{"compound": "C22H26Cd2N8O18", "space_group": "P-1", "method": "r2SCAN+rVV10", "C44 [GPa]": 7.8, "C55 [GPa]": 10.3, "C66 [GPa]": 9.9, "C14 [GPa]": -0.3, "C15 [GPa]": -4.6, "C16 [GPa]": -2.5}
{"compound": "PON", "space_group": "Cc", "method": "r2SCAN", "energy above the hull (EAH) [meV/atom]": 0.0, "cohesive energy of the solid [eV atom⁻¹]": 4.95, "theoretical density [g cm⁻³]": 2.69}
{"compound": "C20H16N4O4", "space_group": "P-1", "method": "r2SCAN+rVV10 shifted to the HSE06 gap", "refractive index n at 26° from [100] (λ = 589 nm)": 1.58, "refractive index at 39° from [001] at a wavelength of 589 nm": 2.02, "refractive index n at 35° from [010] (λ = 589 nm)": 2.24}
{"compound": "Cu2MgZr", "space_group": "P6_3/mmc", "method": "r2SCAN", "imaginary part of the interband dielectric function at 3 eV": 11, "imaginary part of the interband dielectric function at 5 eV": 11}
{"compound": "FeSi-type OsSi", "space_group": "P2_13", "method": "r2SCAN + SOC", "remark": "The undoped crystal's own electrons and holes change the coefficient by 10 μV/K or more up to 10¹⁸ per cm³ at 300 K, up to 10²⁰ at 600 K and up to 10²⁰ at 900 K, and the second set's often at heavier doping and lower temperature too. Those values hang on the gap, and on giving electrons and holes the same relaxation time. HSE06 gives these bands a gap of 0.77 eV", "intrinsic thermopower at 300 K [μV K⁻¹]": 108, "intrinsic thermopower at 600 K [μV K⁻¹]": 59, "intrinsic thermopower at 900 K [μV K⁻¹]": 40}
{"compound": "PaPbRbS4", "space_group": "Imma", "method": "r2SCAN+rVV10", "calculated minimum vertical gap between the valence and conduction bands [eV]": 1.49, "calculated E_g (with SOC) [eV]": 1.12}
{"compound": "BCuLa2Pt6", "space_group": "R-3m", "method": "r2SCAN", "imaginary part of the interband dielectric function at 0.5 eV": 41, "imaginary part of the interband dielectric function at 0.75 eV": 39, "imaginary part of the interband dielectric function at 1 eV": 29, "imaginary part of the interband dielectric function at 1.25 eV": 22, "imaginary part of the interband dielectric function at 1.5 eV": 26, "imaginary part of the interband dielectric function at 2 eV": 24}
{"compound": "Cr(100)/bcc W(100)", "method": "r2SCAN+rVV10", "W_sep [J/m2]": 4.21, "shortest distance across the interface [Å]": 2.42, "contact potential across the interface [eV]": -0.632}
{"compound": "AlAs2In2N", "space_group": "P3m1", "method": "r2SCAN", "volume per atom [Å³/atom]": 22.0}
{"compound": "AsNdO4", "space_group": "P2_1/c", "method": "HSE06", "remark": "4f levels left out", "calculated bandgap energy [eV]": 6.24}
{"compound": "Ca2Ge4La", "space_group": "Immm", "method": "r2SCAN", "C44 [GPa]": 35.6, "C55 [GPa]": 28.2, "C66 [GPa]": 56.0}
{"compound": "A15 V3Ga", "space_group": "Pm-3n", "system": "+1.8% shear strain between [110] and [001]", "method": "r2SCAN", "mean NN distance [Å]": 2.446, "shortest center-to-vertex distance in the V coordination polyhedron [Å]": 2.376, "longest center-to-vertex distance in the V coordination polyhedron [Å]": 2.962}
{"compound": "MgPt9Sn2", "space_group": "P4/mmm", "method": "r2SCAN", "product of resistivity and electron mean free path along the least favourable axis [×10⁻¹⁶ Ω m²]": 29.0}
{"compound": "Al2CS", "space_group": "P-4m2", "system": "Fe substituting for Al", "method": "HSE06", "charge-state transition level (0/+) referenced to the VBM [eV]": 0.42, "charge-state transition level (0/+) under the CBM [eV]": 0.77}
{"compound": "CoRhTe4", "space_group": "P2/m", "method": "r2SCAN+rVV10", "calculated bandgap energy [eV]": 0.00}
{"compound": "MnNpO8Sc2", "space_group": "Cmmm", "method": "r2SCAN", "magnitude of the spin contribution to the manganese magnetic moment in the presence of SOC [Bohr magnetons]": 2.48, "magnitude of the spin contribution to the neptunium magnetic moment in the presence of SOC [Bohr magnetons]": 0.96}